Simulation summary

1. Ru8Bi2BaO24 (space group P2_1/m): r²SCAN+rVV10 magnetic moment 0.00 μB per formula unit